r²SCAN gives wurtzite lanthanum mononitride [P63mc] a distance between the nearest lanthanum and nitrogen atoms of 2.44 Å.
r²SCAN gives Mg3IrCu [Cmcm] an electric field gradient Vzz at Cu of 0.60 ×10²¹ V/m², a η of the EFG at Cu of 0.27, an abs(CQ) for Cu of 3.18 MHz and a Cu NQR frequency ν_NQR (highest line) of 1.61 MHz.
r²SCAN predicts that AgAlS2 [Pna21] has a maximum polar-mode LO frequency ωLO of 496 cm⁻¹.
r²SCAN predicts that Ca2RuO4 [Pbca] (at 300 K) has a median MFP of heat-carrying phonons of 35 nm, a κ-weighted median phonon speed of 3.3 km s⁻¹ and a median relaxation time of heat-carrying phonons of 9.3 ps.
GGA-PBEsol predicts that LiSrP [Cmcm] (remark: doubtful: differences from other cells or methods may come from unequal k-meshes, smearings or other settings) has an orientation-averaged linear thermal expansion coefficient αL(300 K) of 12.77 ppm/°C and an overall Grueneisen parameter (T = 300 K) of 1.054.
r2SCAN+U predicts that CsNp3O9 [P-1] has an electric field gradient Vzz at Cs of 5.10 ×10²¹ V/m², a η of the EFG at Cs of 0.18, an abs(CQ) for Cs of 0.423 MHz and a Cs NQR frequency ν_NQR (highest line) of 0.090 MHz.
r2SCAN+rVV10 gives La4B4Br5 [C2/m] a La-5d N(EF) per eV per La atom of 0.084, a La-4f N(EF) per eV per La atom of 0.023, a B-2p N(EF) per eV per B atom of 0.052 and a Br-4p N(EF) per eV per Br atom of 0.004.
r²SCAN gives EuZnAsF [P4/nmm] a phonon contribution to the Helmholtz free energy (T = 50 K) of 28 meV atom⁻¹, a phonon contribution to the Helmholtz free energy (T = 100 K) of 24 meV atom⁻¹, a phonon contribution to the Helmholtz free energy (T = 200 K) of 2 meV atom⁻¹, a phonon contribution to the Helmholtz free energy (T = 298 K) of -30 meV atom⁻¹, a phonon contribution to the Helmholtz free energy (T = 600 K) of -172 meV atom⁻¹ and a phonon contribution to the Helmholtz free energy (T = 1000 K) of -420 meV atom⁻¹.
SCAN predicts that LaTi2Si4 [I4/mmm] (remark: doubtful: it includes the strain energy of another functional's geometry) has a formation energy per atom of -0.49 eV/atom.
r2SCAN+rVV10 gives W2CrSe4Te2 [P3m1] (remark: not the ground state; doubtful) a length of lattice vector a of 3.347 Å, a unit-cell edge length c of 20.75 Å, a density of 8.176 g/cc and an average distance from each atom to its closest neighbor of 2.557 Å.
r²SCAN predicts that a random alloy of Sc0.65In0.35TaO4 [P2/c] has a formation energy per atom of -3.18 eV/atom.
PBEsol+D3(BJ) gives AgHS [Aem2] (remark: doubtful: it relaxed to a cell whose proportions differ from the given one's by over 8%) a calculated direct gap Eg,dir of 2.191 eV.
GGA-PBEsol predicts that Ba2Y2O5 [C2/m] has a hole conductivity effective mass (directional harmonic mean) of 1.314 m0.
r2SCAN with spin-orbit coupling, by independent particles and with the shift to HSE06's gap predicts that ThTe2I2 [C2/m] (gap: HSE06, wavelength: 589, thickness: 500) has a polarization anisotropy of the absorption onset with spin-orbit coupling of 0.67 eV, a maximum theoretical photovoltaic efficiency of a 500 nm thick absorber layer including spin-orbit coupling of 23.2 % and an ion-clamped dielectric constant (independent-particle approximation, SOC included) of 7.20.
r2SCAN+rVV10 gives RhV2Te6 [C2/m] a Rh-4d N(EF) per eV per Rh atom of 0.086, a V-3d N(EF) per eV per V atom of 0.45, a Te-5s N(EF) per eV per Te atom of 0.005 and a Te-5p N(EF) per eV per Te atom of 0.19.
r²SCAN predicts that IrNiSi [P4/nmm] (at 6 GPa) has a length of lattice vector a of 3.481 Å, a unit-cell edge length c of 5.949 Å, a density of 12.85 g/cc, an average distance from each atom to its closest neighbor of 2.315 Å, a shortest Ni–neighbor distance in the first coordination shell of 2.304 Å and a maximum distance from Ni to its first-shell neighbors of 2.731 Å.
r²SCAN predicts that CsNdP4O12 [P21] (remark: signs depend on the cell's orientation) has an optical-phonon contribution to the Pockels tensor element r43 of -1.26 pm/V, an optical-phonon contribution to the Pockels tensor element r32 of -0.65 pm/V, an optical-phonon contribution to the Pockels tensor element r22 of 0.05 pm/V, an optical-phonon contribution to the Pockels tensor element r12 of 0.16 pm/V, an optical-phonon contribution to the Pockels tensor element r63 of -0.16 pm/V and an optical-phonon contribution to the Pockels tensor element r41 of -0.16 pm/V.
r²SCAN gives MgZn2F6 [P42/mnm] (temperature: 300 K) a frequency at which the normalised accumulated lattice thermal conductivity reaches 50% of 75 cm⁻¹ and a frequency at which the normalised accumulated lattice thermal conductivity reaches 90% of 199 cm⁻¹.
r2SCAN+rVV10 gives Sb2Te3 monolayer in contact with VSe2 an unrelaxed work of adhesion of 0.290 J/m^2, an interface distance d of 3.42 Å, a work function Φ of the contact of 5.23 eV and a sheet-induced vacuum level shift of -0.366 eV.
r2SCAN+U predicts that SrLaMnFeO6 [Cm] has a manganese site moment of 2.78 μ_B and an iron site moment of 3.91 μ_B.
PET-OMat-S (machine-learned potential) gives ScInAl2N4 [C2/m] a volume per atom of 10.3 Å^3/atom.
GGA-PBEsol gives BaAl2O4 [P6322] a lowest zone-center optical phonon frequency (negative if imaginary) of 39.69 cm⁻¹.
HISS predicts that an Ir_Nb center in monoclinic aluminum orthoniobate [C2/m] (doped with 16.7% iridium) (remark: doubtful: differences from other cells or methods may come from unequal k-meshes, smearings or other settings) has a largest local magnetic moment (spin contribution) of 0.887 μ_B.
r²SCAN predicts that BeZn2P2 [P1] has a B0 of 76 GPa.